{"formula": "BeCr2S4", "sg": "Fd-3m, no. 227", "xc": "r2SCAN", "distance to the next valence band of its spin [eV]": 0.00}
{"formula": "Ca2Pd4CuAs3", "sg": "P-4m2, no. 115", "xc": "r2SCAN", "absorption of a small sphere in water (400 to 700 nm) [μm²/μm³]": 26, "absorption of a small sphere in water (700 to 1350 nm) [μm²/μm³]": 8.6}